Calculated properties

Formula, Symmetry, Method, Result
palladium phosphide (Pd₂P), Fm3̄m, PET-OMAD-S (machine-learned potential), lowest optical phonon frequency at Γ (imaginary shown as negative) 171.3 cm-1; direction-averaged CLTE at room temperature 11.76 ppm/°C; Gruneisen gamma at room temperature 2.495; Cp (300 K) 71.67 J/(mol K); entropy at 298.15 K 101.64 J/(mol K)
lithium phosphide (Li₃P), Fm3̄m, "r2SCAN+rVV10, quasi-harmonic to first order, at constant pressure, with the electrons' part, if any", "CP (r²SCAN, T = 300 K) 88.0 J/(mol K)"
barium strontium sulfide (BaSrS₂), R3̄m, r2SCAN+rVV10, 50 K vibrational entropy 16.4 J/(mol K); 100 K vibrational entropy 52.0 J/(mol K); 200 K vibrational entropy 108.0 J/(mol K); 298 K vibrational entropy 145.2 J/(mol K); 600 K vibrational entropy 213.2 J/(mol K); 1000 K vibrational entropy 264.0 J/(mol K)
ruthenium aluminum germanide (Ru₄AlGe₃), Im3̄m, r²SCAN, direction-averaged CLTE at room temperature 10.56 ppm/°C; Gruneisen gamma at room temperature 2.596; Cp (300 K) 190.72 J/(mol K); entropy at 298.15 K 238.24 J/(mol K)